Simulation summary

Compound  Symmetry  Functional  Smallest oxygen–oxygen separation d_min [Å]  K–Cl nearest-neighbor distance [Å]
K2(O2)Cl2  P-3m1  r2SCAN+rVV10  1.21  3.08